DFT results

formula & space group & method & nearest neighbours (La–Fe) [Å] & nearest neighbours (La–Ni) [Å] \\
\hline
La8FeNi2 & C2/m & r2SCAN & 2.66 & 2.68 \\